First-principles data

crystal	space group	theory	lowest optical phonon at the zone centre (negative if imaginary) [cm⁻¹]
Ba<sub>2</sub>MgCdAu<sub>4</sub>Zn<sub>4</sub>	C2/m	DFT (r2SCAN)	43.52